Ag2SeO3 [P21/c] by DFT (r2SCAN) → band gap pressure coefficient 1.8 meV/GPa, theoretical volumetric deformation potential of the energy gap -0.08 eV, theoretical change in the smallest direct energy gap per unit volumetric strain -0.44 eV, inverse volume compressibility 44.6 GPa
KFe2S3 [Cmcm] by DFT (r2SCAN) → band gap pressure coefficient -57.0 meV/GPa, theoretical volumetric deformation potential of the energy gap 1.07 eV, theoretical change in the smallest direct energy gap per unit volumetric strain 0.85 eV, relative change in magnetic moment per unit volumetric strain, (dM/M)/(dV/V) 0.21, inverse volume compressibility 18.8 GPa
CoSeO4·5H2O [P-1] by r2SCAN+U+rVV10 → band gap pressure coefficient -42.1 meV/GPa, theoretical volumetric deformation potential of the energy gap 1.59 eV, theoretical change in the smallest direct energy gap per unit volumetric strain 1.27 eV, relative change in magnetic moment per unit volumetric strain, (dM/M)/(dV/V) -0.01, inverse volume compressibility 37.6 GPa
AgV2O6 [P-1] by DFT (r2SCAN) → band gap pressure coefficient -28.4 meV/GPa, theoretical volumetric deformation potential of the energy gap 2.40 eV, theoretical change in the smallest direct energy gap per unit volumetric strain 0.66 eV, relative change in magnetic moment per unit volumetric strain, (dM/M)/(dV/V) 1.59, inverse volume compressibility 84.4 GPa
CaAg2NiF6 [Pmmn] by r2SCAN+U → band gap pressure coefficient -29.3 meV/GPa, theoretical volumetric deformation potential of the energy gap 1.85 eV, theoretical change in the smallest direct energy gap per unit volumetric strain 1.89 eV, relative change in magnetic moment per unit volumetric strain, (dM/M)/(dV/V) -0.02, inverse volume compressibility 63.0 GPa
Sr2Ag3RuO6 [C2/m] by DFT (r2SCAN) → band gap pressure coefficient -9.4 meV/GPa, theoretical volumetric deformation potential of the energy gap 0.82 eV, theoretical change in the smallest direct energy gap per unit volumetric strain 0.82 eV, relative change in magnetic moment per unit volumetric strain, (dM/M)/(dV/V) 0.17, inverse volume compressibility 87.0 GPa
α-Cu(IO3)2 by DFT (r2SCAN) → band gap pressure coefficient -49.0 meV/GPa, theoretical volumetric deformation potential of the energy gap 1.45 eV, theoretical change in the smallest direct energy gap per unit volumetric strain 1.37 eV, relative change in magnetic moment per unit volumetric strain, (dM/M)/(dV/V) 0.04, inverse volume compressibility 29.6 GPa
TiOS [P21/m] by r2SCAN+rVV10 → band gap pressure coefficient -16.8 meV/GPa, theoretical volumetric deformation potential of the energy gap 0.53 eV, theoretical change in the smallest direct energy gap per unit volumetric strain -0.07 eV, inverse volume compressibility 31.4 GPa